Computed values

- HfCs$_{2}$Br$_{4}$F$_{2}$ (space group I4/mmm, No. 139): r2SCAN+rVV10 unit cell volume (18 atoms) 580.9 Å³
- HoMnSn2 (space group P21/m): DFT (r2SCAN) cell volume 191.0 Å³, number of formula units Z 2
- ZnAu$_{2}$Hf (space group P4/mmm, No. 123): DFT (r2SCAN) volume of the unit cell (Z = 1) 69.36 Å³, volume per atom 17.34 Å³
- NbPdSbO$_{5}$ (space group Pm, No. 6): r2SCAN+rVV10 cell volume V (Z = 1) 116.5 Å³
- Bi$_{3}$FeRh$_{4}$La$_{2}$ (space group P$\bar{4}$m2, No. 115): MACE-MPA-0 (machine-learned potential) (remark: not the ground state) unit cell volume (Z = 1) 223.8 Å³
- Nb$_{2}$Ta$_{2}$Ti$_{3}$N$_{7}$ (space group R3m, No. 160): PET-OMAD-S (machine-learned potential) unit cell volume (hexagonal axes) 419.6 Å³, number of atoms in the cell 42, volume per atom 9.991 Å³
- TaBiSrBaO$_{6}$ (space group Cm, No. 8): DFT (r2SCAN) unit-cell volume 305.7 Å³, number of formula units Z 2
- RuLaBaGeO (space group P4/nmm, No. 129): DFT (r2SCAN) unit cell volume (Z = 2) 223.0 Å³
- Li7N2F (space group C2/c): DFT (PBE) unit cell volume 442.4 Å³, number of formula units Z 4
- C$_{12}$H$_{8}$Cu$_{2}$N$_{4}$S$_{3}$ (space group P2/c, No. 13): r2SCAN+rVV10 cell volume V 705.9 Å³, number of atoms in the cell 58
- Al$_{2}$Ga$_{3}$P$_{2}$N$_{3}$ (space group R3m, No. 160): DFT (PBEsol) volume of the conventional unit cell (hexagonal axes) 431.8 Å³, number of atoms in the cell 30
- V4Au2CN (space group P-3m1): DFT (r2SCAN) cell volume (Z = 1) 98.72 Å³
- SnZn$_{2}$MgSe$_{4}$ (space group I$\bar{4}$2m, No. 121): PET-OMAD-S (machine-learned potential) conventional cell volume (16 atoms) 425.6 Å³
- CrNdOS (space group P4/nmm, No. 129): DFT (r2SCAN) conventional cell volume (Z = 2) 136.6 Å³
- Cs3WCl7 (space group P4/mbm): r2SCAN+U+rVV10 cell volume (Z = 2) 711.3 Å³, volume per atom 32.33 Å³
- TaIrS4 (space group Pmn21): PET-OMat-S+D3(BJ) (machine-learned potential) unit cell volume (Z = 4) 447.3 Å³
- Ni$_{6}$KN$_{2}$ (space group Fd$\bar{3}$m, No. 227): r2SCAN+rVV10 unit cell volume (72 atoms) 937.4 Å³, volume per atom 13.02 Å³
- HgCd$_{4}$Te$_{5}$ (space group Imm2, No. 44): Stillinger-Weber (force field) unit cell volume 678.5 Å³, number of formula units Z 2
- Al$_{2}$PtTa$_{6}$ (space group P$\bar{6}$2m, No. 189): DFT (r2SCAN) volume of the conventional unit cell (Z = 1) 157.6 Å³
- Y$_{4}$P$_{3}$Bi (space group Pm$\bar{3}$m, No. 221): hybrid DFT (HSE06) volume of the conventional unit cell (Z = 1) 198.9 Å³
- beryllium silicate (space group P2$_{1}$/m, No. 11): DFT (r2SCAN) unit cell volume 129.2 Å³, number of formula units Z 2
- higher manganese silicide Mn$_{4}$Si$_{7}$: DFT (r2SCAN) unit-cell volume 513.0 Å³, number of formula units Z 4
- Sn$_{3}$CaSe$_{4}$ (space group Pm, No. 6): r2SCAN+rVV10 cell volume 215.0 Å³, number of atoms in the cell 8, volume per atom 26.88 Å³
- CsRb2NbSe3Te (space group Cm): r2SCAN+SOC cell volume V 641.9 Å³, number of formula units Z 2
- InBiBa$_{2}$O$_{6}$ (space group Fm$\bar{3}$m, No. 225): DFT (r2SCAN) unit cell volume 606.0 Å³, number of formula units Z 4
- YPd6Ga (space group P4/mmm): DFT (r2SCAN) conventional cell volume (8 atoms) 127.5 Å³, volume per atom 15.94 Å³
- SrLa2O4 (space group Fd-3m): hybrid DFT (HSE06) unit-cell volume 1092 Å³, number of formula units Z 8
- FeK$_{3}$Cl$_{5}$ (space group I422, No. 97): r2SCAN+U+rVV10 unit cell volume 970.2 Å³, number of formula units Z 4
- BaCeSn2S6 (space group Pmc21): DFT (r2SCAN) unit cell volume (Z = 4) 982.0 Å³
- NiFe$_{2}$Mn (space group P4mm, No. 99): DFT (r2SCAN) unit cell volume (Z = 1) 48.21 Å³
- Pb$_{3}$Ge$_{5}$ (space group P3m1, No. 156): DFT (r2SCAN) cell volume V 229.5 Å³, number of atoms in the cell 8
- Si4Ge2CSn (space group P3m1): MACE-MPA-0 (machine-learned potential) unit cell volume 163.7 Å³, number of atoms in the cell 8, volume per atom 20.47 Å³